First-principles data

At the DFT-PBEsol level, CsLaTi2O6 (P4/mmm) shows a unit cell volume (10 atoms) of 124.0 Å³.
At the DFT (r2SCAN) level, CeCuAsN (P4/nmm) shows a unit cell volume (8 atoms) of 134.0 Å³ and a volume per atom of 16.75 Å³.
According to HSEsol, In3AlNAs3 (Cm) has a unit cell volume (16 atoms) of 361.4 Å³.
According to hybrid DFT (HSE06), TaNi2As2 (P-3m1) has a unit cell volume of 74.77 Å³ and a number of atoms in the cell of 5.
According to DFT (LDA), AgZnSeH (R-3m) has a unit cell volume (hexagonal axes) of 362.9 Å³ and a number of formula units Z of 6.
According to r²SCAN+SOC, TaV5Pd4 (Cmmm) has a unit cell volume (Z = 2) of 288.3 Å³.
According to DFT (LDA), ruthenium aluminide (RuAl) (P63/mmc) has a unit cell volume of 53.87 Å³, a number of atoms in the cell of 4 and a volume per atom of 13.47 Å³.
According to DFT-PBEsol, ScGaAl2N4 (Pm) has a unit cell volume of 92.63 Å³, a number of formula units Z of 1 and a volume per atom of 11.58 Å³.
At the DFT (r2SCAN) level, AgSn2P (R-3m) shows a unit cell volume (hexagonal axes, Z = 3) of 268.3 Å³.
At the DFT-PBEsol level, Sc4Cu5Ag (Amm2) shows a unit cell volume (20 atoms) of 318.8 Å³ and a volume per atom of 15.94 Å³.
At the DFT (r2SCAN) level, ThFe2As2 (I4/mmm) shows a unit cell volume of 182.5 Å³, a number of atoms in the cell of 10 and a volume per atom of 18.25 Å³.
According to PET-OMat-S+D3(BJ) (machine-learned potential), As4Te3S3 (Cm) has a unit cell volume of 479.7 Å³ and a number of atoms in the cell of 20.
At the rSCAN level, Mg2Zn2S3Se (Amm2) shows a unit cell volume (16 atoms) of 348.8 Å³.
According to HSEsol, MgCrCl6 (R-3) has a unit cell volume (hexagonal axes) of 501.1 Å³, a number of formula units Z of 3 and a volume per atom of 20.88 Å³.
At the PET-OMAD-S (machine-learned potential) level, Hg2Zn4S3Te3 (P3m1) shows a unit cell volume (12 atoms) of 305.4 Å³ and a volume per atom of 25.45 Å³.
According to DFT-PBE, ZrTiSe4 (P2/c) has a unit cell volume of 305.6 Å³ and a number of formula units Z of 2.